Crystal, Space group, Method, Result
RhMn3Te8, #166, r²SCAN+rVV10, shear elastic modulus 12.1 GPa; elastic modulus (E) 32.2 GPa; transverse contraction ratio 0.33; crystal density 6.70 g cm⁻³; modulus of hydrostatic compression 31.6 GPa; universal anisotropy index A^U 1.2
Y2Ni4GeP3, P4mm, r2SCAN, shear elastic modulus 83.7 GPa; elastic modulus (E) 211 GPa; transverse contraction ratio 0.26; crystal density 6.67 g cm⁻³; modulus of hydrostatic compression 148 GPa; universal anisotropy index A^U 0.24
pyrite-type ZnSe2, Pa-3, r2SCAN, shear elastic modulus 30 GPa; elastic modulus (E) 79 GPa
AlGaPt2Y, #119, r2SCAN, shear elastic modulus 18.0 GPa; elastic modulus (E) 51.8 GPa; transverse contraction ratio 0.44; crystal density 10.3 g cm⁻³; modulus of hydrostatic compression 134 GPa; universal anisotropy index A^U 14
TaTi2N3, #194, r2SCAN, shear elastic modulus 212 GPa; elastic modulus (E) 520 GPa
Fe2Mn3Ge3, #193, r2SCAN, shear elastic modulus 49 GPa; elastic modulus (E) 128 GPa
GaY4S2, #63, r2SCAN, shear elastic modulus 40.6 GPa; elastic modulus (E) 104 GPa
BaGa2, Imma, r2SCAN, shear elastic modulus 28.9 GPa; elastic modulus (E) 69.1 GPa; transverse contraction ratio 0.20; crystal density 5.93 g cm⁻³; modulus of hydrostatic compression 37.1 GPa; universal anisotropy index A^U 0.77